Simulation summary

[PET-OMat-S (machine-learned potential)] Sr2BN2I [R-3m]: unit cell volume (hexagonal axes, Z = 3) = 429.4 Å³
[HSE] PbSn2SSeTe [I4mm]: unit cell volume = 349.0 Å³, number of atoms in the cell = 12, volume per atom = 29.08 Å³